| Crystal | Theory | Mean linear thermal expansion at 300 K by r2SCAN [10⁻⁶/K] | Mean linear thermal expansion from 300 to 1000 K by r2SCAN [10⁻⁶/K] | Mean Grüneisen parameter at 300 K by r2SCAN | Thermal pressure coefficient at 300 K by r2SCAN [MPa/K] | experimental value |
|---|---|---|---|---|---|---|
| L12 Fe3Al | r2SCAN, quasi-harmonic to first order | 11.07 | 12.3 | 1.73 | 5.34 | Fe3Al (DO3, Fm-3m): linear thermal expansion coefficient = 11.5 10⁻⁶/K (nominal Fe3Al, alloy listed with about 2.5 wt% Cr and 1 wt% Nb) |